First-principles data

When Sn2SiGeO8 (Immm) is calculated with MACE-MPA-0 (machine-learned potential), the cell volume V is 255.6 Å³, the number of formula units Z is 2 and the volume per atom is 10.65 Å³. We ran GGA-PBE on hcp Y and found that its cell volume V is 65.74 Å³ and its number of atoms in the cell is 2.